Sc₄BiSb₂ (I4̄2d, tetragonal); r2SCAN meta-GGA; formation energy relative to the convex hull 32 meV per atom; E_coh per atom 4.28 eV/atom; N(E_F) 0.34 per eV per atom; Sommerfeld constant without mass enhancement 5.60 mJ/(mol K²); density 6.20 g/cc; ΔH_f (incl. SOC) -0.918 eV/atom
HfZrAuN (Cmcm, orthorhombic); r2SCAN meta-GGA; formation energy relative to the convex hull 8 meV per atom; E_coh per atom 6.36 eV/atom; N(E_F) 0.24 per eV per atom; Sommerfeld constant without mass enhancement 2.32 mJ/(mol K²); density 12.66 g/cc; ΔH_f (incl. SOC) -1.308 eV/atom
Mg₁₇Al₁₁Ge (Cm, monoclinic); r2SCAN meta-GGA; formation energy relative to the convex hull 33 meV per atom; E_coh per atom 2.52 eV/atom; N(E_F) 0.31 per eV per atom; Sommerfeld constant without mass enhancement 21.2 mJ/(mol K²); density 2.28 g/cc
Ca2FeRh2 (Immm); r2SCAN meta-GGA; formation energy relative to the convex hull 19 meV per atom; E_coh per atom 4.25 eV/atom; N(E_F) 0.42 per eV per atom; Sommerfeld constant without mass enhancement 4.95 mJ/(mol K²); density 5.69 g/cc
Sr2LaNpP4 (P2/m); r2SCAN+rVV10; formation energy relative to the convex hull 68 meV per atom; E_coh per atom 4.78 eV/atom; N(E_F) 0.23 per eV per atom; Sommerfeld constant without mass enhancement 4.24 mJ/(mol K²); density 5.22 g/cc; ΔH_f (incl. SOC) -1.388 eV/atom
ZrHg3 (Pm-3m); r2SCAN meta-GGA; formation energy relative to the convex hull 6 meV per atom; E_coh per atom 1.89 eV/atom; N(E_F) 0.81 per eV per atom; Sommerfeld constant without mass enhancement 7.60 mJ/(mol K²); density 13.43 g/cc; ΔH_f (incl. SOC) -0.178 eV/atom
Mg₂NiGe (P6₃/mmc, hexagonal); r2SCAN meta-GGA; formation energy relative to the convex hull 96 meV per atom; E_coh per atom 3.25 eV/atom; N(E_F) 0.35 per eV per atom; Sommerfeld constant without mass enhancement 3.28 mJ/(mol K²); density 4.60 g/cc
MgCo₃B₂ (P6/mmm, hexagonal); r2SCAN meta-GGA; formation energy relative to the convex hull 24 meV per atom; E_coh per atom 4.89 eV/atom; N(E_F) 0.26 per eV per atom; Sommerfeld constant without mass enhancement 3.66 mJ/(mol K²); density 6.22 g/cc
HfTi2 (Cmcm); r2SCAN meta-GGA; formation energy relative to the convex hull 55 meV per atom; E_coh per atom 5.21 eV/atom; N(E_F) 0.88 per eV per atom; Sommerfeld constant without mass enhancement 6.21 mJ/(mol K²); density 7.99 g/cc; ΔH_f (incl. SOC) 0.035 eV/atom
Zr₃RuZn₂ (P3̄m1, trigonal); r2SCAN meta-GGA; formation energy relative to the convex hull 54 meV per atom; E_coh per atom 4.79 eV/atom; N(E_F) 0.39 per eV per atom; Sommerfeld constant without mass enhancement 5.52 mJ/(mol K²); density 7.76 g/cc
EuDyAgS₃ (C2/m, monoclinic); r2SCAN meta-GGA; formation energy relative to the convex hull 18 meV per atom; N(E_F) 0.24 per eV per atom; Sommerfeld constant without mass enhancement 3.42 mJ/(mol K²); density 6.35 g/cc; net magnetic moment excluding Dy 4f moments 0.00 μB per formula unit
Pd₃Bi (Pmmn, orthorhombic); r2SCAN meta-GGA; formation energy relative to the convex hull 0.0 meV per atom; E_coh per atom 3.88 eV/atom; N(E_F) 0.49 per eV per atom; Sommerfeld constant without mass enhancement 4.60 mJ/(mol K²); density 12.7 g/cc; ΔH_f (incl. SOC) -0.178 eV/atom
Tm₂ReC₂ (Pnma, orthorhombic); r2SCAN meta-GGA (remark: 4f levels left out); formation energy relative to the convex hull 0.0 meV per atom; N(E_F) 0.35 per eV per atom; Sommerfeld constant without mass enhancement 4.10 mJ/(mol K²); density 11.55 g/cc; ΔH_f (incl. SOC) -0.605 eV/atom
Pa₂MoSi₂ (P4/mbm, tetragonal); r2SCAN meta-GGA; formation energy relative to the convex hull 42 meV per atom; E_coh per atom 6.05 eV/atom; N(E_F) 0.89 per eV per atom; Sommerfeld constant without mass enhancement 10.50 mJ/(mol K²); density 10.45 g/cc; ΔH_f (incl. SOC) -0.539 eV/atom
Sc₃Co₂In₃ (P6̄2m, hexagonal); r2SCAN meta-GGA; formation energy relative to the convex hull 58 meV per atom; E_coh per atom 3.96 eV/atom; N(E_F) 0.56 per eV per atom; Sommerfeld constant without mass enhancement 10.64 mJ/(mol K²); density 6.45 g/cc
W₄Cr₅ (I4/mmm, tetragonal); r2SCAN meta-GGA; formation energy relative to the convex hull 160 meV per atom; E_coh per atom 5.32 eV/atom; N(E_F) 0.27 per eV per atom; Sommerfeld constant without mass enhancement 5.76 mJ/(mol K²); density 13.02 g/cc; ΔH_f (incl. SOC) 0.168 eV/atom
YbAc2Mg (Fm-3m); r2SCAN meta-GGA; formation energy relative to the convex hull 0.0 meV per atom; E_coh per atom 2.76 eV/atom; N(E_F) 0.73 per eV per atom; Sommerfeld constant without mass enhancement 6.88 mJ/(mol K²); density 7.26 g/cc; ΔH_f (incl. SOC) -0.060 eV/atom
LiY₄S₅ (I4/m, tetragonal); r2SCAN meta-GGA; formation energy relative to the convex hull 4 meV per atom; E_coh per atom 5.51 eV/atom; N(E_F) 0.29 per eV per atom; Sommerfeld constant without mass enhancement 6.9 mJ/(mol K²); density 4.19 g/cc
Y₈Ge₃AsS₄ (R3̄m, rhombohedral); r2SCAN meta-GGA; formation energy relative to the convex hull 17 meV per atom; E_coh per atom 5.51 eV/atom; N(E_F) 0.16 per eV per atom; Sommerfeld constant without mass enhancement 6.1 mJ/(mol K²); density 5.00 g/cc
Mg₂Sn (Pnma, orthorhombic); r2SCAN meta-GGA; formation energy relative to the convex hull 76 meV per atom; E_coh per atom 2.41 eV/atom; N(E_F) 0.21 per eV per atom; Sommerfeld constant without mass enhancement 1.47 mJ/(mol K²); density 3.90 g/cc; ΔH_f (incl. SOC) -0.186 eV/atom [experiment: Mg2Sn (Fm-3m): density 3.66 g/cm³ (300 K); Mg2Sn (fluorite type, Fm-3m): formation enthalpy -74 kJ/mol (from Mg and grey Sn)]
Ba₂CuP₂ (C2/m, monoclinic); r2SCAN+rVV10; formation energy relative to the convex hull 27 meV per atom; E_coh per atom 4.14 eV/atom; N(E_F) 0.02 per eV per atom; Sommerfeld constant without mass enhancement 0.30 mJ/(mol K²); density 5.18 g/cc
TlSe-type InGaSe₂; r2SCAN+rVV10; formation energy relative to the convex hull 38 meV per atom; E_coh per atom 3.40 eV/atom; N(E_F) 0.07 per eV per atom; Sommerfeld constant without mass enhancement 0.64 mJ/(mol K²); density 5.67 g/cc
Cu₂V₆O₁₅ (P1̄, triclinic); r2SCAN meta-GGA; formation energy relative to the convex hull 0.0 meV per atom; E_coh per atom 5.70 eV/atom; N(E_F) 0.16 per eV per atom; Sommerfeld constant without mass enhancement 8.5 mJ/(mol K²); density 4.20 g/cc
La₂Cu₆P₃ (P6̄2m, hexagonal); r2SCAN meta-GGA; formation energy relative to the convex hull 60 meV per atom; E_coh per atom 4.42 eV/atom; N(E_F) 0.45 per eV per atom; Sommerfeld constant without mass enhancement 11.6 mJ/(mol K²); density 6.91 g/cc
Ta₅VPt₂ (P4̄m2, tetragonal); r2SCAN meta-GGA; formation energy relative to the convex hull 8 meV per atom; E_coh per atom 7.43 eV/atom; N(E_F) 0.82 per eV per atom; Sommerfeld constant without mass enhancement 15.36 mJ/(mol K²); density 16.7 g/cc; ΔH_f (incl. SOC) -0.473 eV/atom
Sc2Pd7Au3 (Fmmm); r2SCAN meta-GGA; formation energy relative to the convex hull 49 meV per atom; E_coh per atom 4.51 eV/atom; N(E_F) 0.31 per eV per atom; Sommerfeld constant without mass enhancement 8.8 mJ/(mol K²); density 12.22 g/cc; ΔH_f (incl. SOC) -0.598 eV/atom
HfIr (P2₁/m, monoclinic); r2SCAN meta-GGA; formation energy relative to the convex hull 50 meV per atom; E_coh per atom 7.75 eV/atom; N(E_F) 0.42 per eV per atom; Sommerfeld constant without mass enhancement 1.98 mJ/(mol K²); density 17.45 g/cc; ΔH_f (incl. SOC) -1.001 eV/atom [experiment: HfIr (phase not stated): formation enthalpy -196.1 kJ/mol (crystal structure not reported)]
Y₇In₃C₂ (Cmmm, orthorhombic); r2SCAN meta-GGA; formation energy relative to the convex hull 44 meV per atom; E_coh per atom 4.91 eV/atom; N(E_F) 0.60 per eV per atom; Sommerfeld constant without mass enhancement 17.0 mJ/(mol K²); density 5.65 g/cc
Pd₃Zn₃Al₂ (P6̄2m, hexagonal); r2SCAN meta-GGA; formation energy relative to the convex hull 77 meV per atom; E_coh per atom 3.56 eV/atom; N(E_F) 0.24 per eV per atom; Sommerfeld constant without mass enhancement 4.56 mJ/(mol K²); density 8.13 g/cc
SrPdCu₂Si (Imm2, orthorhombic); r2SCAN meta-GGA; formation energy relative to the convex hull 130 meV per atom; E_coh per atom 4.02 eV/atom; N(E_F) 0.49 per eV per atom; Sommerfeld constant without mass enhancement 5.80 mJ/(mol K²); density 6.44 g/cc
YNi₄In (F4̄3m, cubic); r2SCAN meta-GGA; formation energy relative to the convex hull 0.0 meV per atom; E_coh per atom 4.55 eV/atom; N(E_F) 0.68 per eV per atom; Sommerfeld constant without mass enhancement 9.66 mJ/(mol K²); density 8.53 g/cc
CrFe₂Ni₂ (P1̄, triclinic); r2SCAN meta-GGA; formation energy relative to the convex hull 140 meV per atom; E_coh per atom 4.37 eV/atom; N(E_F) 0.86 per eV per atom; Sommerfeld constant without mass enhancement 10.10 mJ/(mol K²); density 8.03 g/cc